Calculated properties

Ti4AlN4 [I4/m]
functional: GGA-PBEsol
unit cell volume: 182.0 Å³
number of formula units Z: 2

ordered Na0.5Li0.5NbO3 [R3]
functional: GGA-PBEsol
volume of the conventional unit cell (hexagonal axes): 340.2 Å³
number of atoms in the cell: 30

Y3Sc2GaN6 [P3m1]
functional: GGA-PBEsol
cell volume: 148.9 Å³
number of atoms in the cell: 12
volume per atom: 12.41 Å³

PdAsSe [P2_13]
functional: r²SCAN
unit-cell volume: 231.7 Å³
number of formula units Z: 4

ordered W0.5Mo0.5Se1.75Te0.25 [Pm]
functional: PBE+D3(BJ)
unit cell volume (12 atoms): 244.5 Å³

Ba2CuO2(BO3) [P2_1]
functional: r²SCAN
unit cell volume: 279.7 Å³
number of atoms in the cell: 18

Cs2PbCrCl6 [I4/mmm]
functional: r2SCAN+U+rVV10
unit cell volume (Z = 2): 603.8 Å³
volume per atom: 30.19 Å³

CaEuH2Se [P3m1]
functional: r2SCAN+rVV10
cell volume: 96.45 Å³
number of formula units Z: 1
volume per atom: 19.29 Å³

Sn5SeTe4 [I4/mmm]
functional: GGA-PBEsol
unit cell volume: 603.3 Å³
number of formula units Z: 2

ordered Mg0.5Hg0.25Cd0.25S [I-42m]
functional: GGA-PBEsol
unit cell volume: 379.4 Å³
number of atoms in the cell: 16
volume per atom: 23.71 Å³

Mo3ReS8 [P-6m2]
functional: r2SCAN+D3(BJ)
unit cell volume (12 atoms): 213.9 Å³

TaNbSi3C5 [P3m1]
functional: GGA-PBEsol
volume of the conventional unit cell (10 atoms): 118.1 Å³

Ba2NiPdH5 [I4mm]
functional: r²SCAN
conventional cell volume: 245.0 Å³
number of atoms in the cell: 18

ScHfZnIn [P4mm]
functional: r2SCAN+rVV10
unit cell volume (4 atoms): 78.65 Å³

TaW2MoS8 [P3m1]
functional: GFN1-xTB (tight binding)
unit cell volume (Z = 1): 205.4 Å³
volume per atom: 17.12 Å³

ordered In0.8Ga0.2Sb [I-4]
functional: GGA-PBEsol
unit cell volume (20 atoms): 666.9 Å³
volume per atom: 33.35 Å³

PtNi3 [C2/m]
functional: MACE-MPA-0 (machine-learned potential)
unit cell volume: 98.21 Å³
number of atoms in the cell: 8

HfRu2Cd [P4/mmm]
functional: mBEEF
volume of the unit cell (Z = 1): 64.41 Å³
volume per atom: 16.10 Å³

ZnSc8Hf6N15 [C2/m]
functional: r²SCAN
volume of the conventional unit cell: 684.6 Å³
number of atoms in the cell: 60

K2La2SSe3 [P3m1]
functional: SevenNet-0+D3(BJ) (machine-learned potential)
unit cell volume: 245.8 Å³
number of formula units Z: 1

Cu2PdGa [F-43m]
functional: GGA-PBE
unit cell volume: 216.5 Å³
number of atoms in the cell: 16
volume per atom: 13.53 Å³

RuNi3Pt2 [Amm2]
functional: GGA-PBEsol
cell volume: 151.9 Å³
number of atoms in the cell: 12

SrRuRhAs2 [I-4m2]
functional: optB88-vdW
volume of the conventional unit cell: 202.3 Å³
number of atoms in the cell: 10
volume per atom: 20.23 Å³

Hf2ZrMoN4 [Pmm2]
functional: GGA-PBE
unit cell volume: 91.92 Å³
number of formula units Z: 1
volume per atom: 11.49 Å³